Calculated properties

Compound & Symmetry & Theory & Result \\
\hline
Ni2P & P-62m & r2SCAN meta-GGA & unit cell volume (Z = 3) 98.01 Å³ \\
Ca₂PdAu & Cmmm, orthorhombic & r2SCAN meta-GGA & unit cell volume 180.2 Å³; number of atoms in the cell 8 \\
Na₂TlAgF₆ & R3, rhombohedral & HSE06 hybrid DFT & volume of the conventional unit cell (hexagonal axes, 30 atoms) 456.9 Å³; volume per atom 15.23 Å³ \\
Mg₄MnO₅ & I4/m, tetragonal & r²SCAN+U & unit cell volume 193.6 Å³; number of formula units Z 2 \\
CaRu₂BSnSi & P4mm, tetragonal & HSE06 hybrid DFT & unit cell volume (6 atoms) 98.93 Å³ \\
ZrTaV4 & F-43m & PET-OMat-S (machine-learned potential) & unit cell volume (Z = 4) 379.3 Å³; volume per atom 15.80 Å³ \\
Ni₃Zn₂Sn & P-3m1, trigonal & GGA-PBEsol & cell volume (6 atoms) 76.47 Å³; volume per atom 12.74 Å³ \\
Pd₂Ga₂O₇ & C2/m, monoclinic & r2SCAN meta-GGA & unit-cell volume 574.2 Å³; number of formula units Z 4 \\
NbCrC & P3m1, trigonal & GGA-PBE & cell volume V 36.04 Å³; number of formula units Z 1 \\
BaCaSi₄ & P2/m, monoclinic & GGA-PBE & unit-cell volume (6 atoms) 143.3 Å³ \\
Hf2V3Ni & R-3m & PET-OMat-S (machine-learned potential) & cell volume (hexagonal axes) 283.4 Å³; number of atoms in the cell 18 \\
ZrTc₂O₆ & P-31m, trigonal & r2SCAN meta-GGA & unit cell volume (9 atoms) 104.0 Å³; volume per atom 11.56 Å³ \\
LaInSe₂ & R-3m, rhombohedral & optPBE-vdW & unit-cell volume (hexagonal axes) 391.6 Å³; number of formula units Z 3; volume per atom 32.63 Å³ \\
Mg₂PdF₈ & C2/m, monoclinic & r2SCAN meta-GGA & unit cell volume (22 atoms) 254.5 Å³ \\
Ca2Pd2Sn3Ge & Cm & PET-MAD-S 1.6 (machine-learned potential) & cell volume V (16 atoms) 353.2 Å³ \\
UPS & P4/nmm, tetragonal & r2SCAN meta-GGA & unit cell volume 120.0 Å³; number of formula units Z 2 \\